Zn2Ru2Y4BC in P4/mmm, tetragonal, 1 + 1 superlattice / PBEsol+DMFT / electronic heat capacity coefficient γ: 16.55 mJ/(mol K²)
CoPdNi2 in R3m, (11-20) surface, 3.8 Å film / PBEsol+DMFT / electronic heat capacity coefficient γ: 135.00 mJ/(mol K²)
CrB4 (chromium tetraboride) in Immm, orthorhombic, +1.6% biaxial strain in the (001) plane, other dimensions held / PBEsol+DMFT / electronic heat capacity coefficient γ: 1.675 mJ/(mol K²)
NiCoRuTa in Pmmm, orthorhombic / PBEsol+DMFT / electronic heat capacity coefficient γ: 18.068 mJ/(mol K²)